Mn₃Li₄O₈ (R-3m)
functional: r²SCAN+U
remark: the magnetic order is undecided
total spin moment per formula unit: 9.0 μB